formula	symmetry	theory	E_surf [J/m2]
NaGa3Te5	P213	r2SCAN+rVV10, for its lowest face	0.32